Simulation summary

Compound, Space group, Theory, Remark, Result
Sr3Ni3Ga8, Immm, r²SCAN, -, volume of the conventional unit cell 541.2 Å³; number of atoms in the cell 28
monoclinic GaBeSiN3, Cc, DFT-LDA, -, unit cell volume (24 atoms) 221.8 Å³
monoclinic YPb2SbO6, C2, r²SCAN, -, unit cell volume 291.6 Å³; number of formula units Z 2
hexagonal PbSe (lead selenide), P63/mmc, HSE, -, volume of the unit cell 119.1 Å³; number of formula units Z 2
Sc3Au2Al4, C2/m, MACE-MPA-0 (machine-learned potential), -, unit cell volume (Z = 2) 331.9 Å³
BiB4N4, R-3m, vdW-DF3-opt2, -, unit cell volume (hexagonal axes) 756.0 Å³; number of formula units Z 6
orthorhombic CaB2C2, Pnnm, HSE, -, volume of the conventional unit cell 109.8 Å³; number of formula units Z 2
CoNiAu2Sn4, C2/m, SevenNet-l3i5 (machine-learned potential), -, volume of the unit cell (16 atoms) 322.3 Å³
CsMoTcO7, Pmn21, r2SCAN+U+rVV10, -, cell volume (20 atoms) 312.2 Å³
hexagonal CoMn3, P63/mmc, PET-OMat-S (machine-learned potential), -, cell volume V (8 atoms) 84.77 Å³
rhombohedral CuAgF6, R-3, r²SCAN, -, volume of the unit cell (hexagonal axes) 299.5 Å³; number of formula units Z 3
Cs2Pd3Se4, Fmmm, GGA-PBEsol, -, cell volume 1020 Å³; number of formula units Z 4; volume per atom 28.32 Å³
tetragonal LuAsS4, I41/amd, r²SCAN, -, unit cell volume 572.3 Å³; number of atoms in the cell 24
tetragonal Ga24In7AuP32, P-42m, r2SCANh, -, cell volume V (Z = 1) 1364 Å³
LiFeAs, P4/nmm, GGA-PBE, -, volume of the unit cell (6 atoms) 87.45 Å³
trigonal In6Sr2Ge, P-3m1, r2SCAN+SOC, -, unit-cell volume (9 atoms) 248.4 Å³
Ca3Ru4Ge4, I-43m, r²SCAN, -, cell volume V (Z = 2) 431.9 Å³
monoclinic Mo2W3O15, Cc, r2SCAN+rVV10, -, cell volume V 1028 Å³; number of formula units Z 4; volume per atom 12.85 Å³
orthorhombic Ga2InP2Sb, Imm2, GGA-PBEsol, -, unit-cell volume (12 atoms) 292.9 Å³
monoclinic AgGaS2 (silver gallium sulfide), P2/m, r²SCAN, -, cell volume V 175.8 Å³; number of formula units Z 2; volume per atom 21.97 Å³
trigonal ThSr2As2Se, P-3m1, r²SCAN, -, conventional cell volume (Z = 1) 180.1 Å³
trigonal ZrHf3S8, P-3m1, PET-OMat-S+D3(BJ) (machine-learned potential), -, volume of the conventional unit cell 258.9 Å³; number of formula units Z 1
tetragonal rutile tin dioxide, -, DFT-LDA, -, cell volume 70.33 Å³; number of formula units Z 2
NiAl, Imma, GAM, doubtful: it relaxed to a cell whose proportions differ from the given one's by over 8%, unit cell volume 97.45 Å³; number of formula units Z 4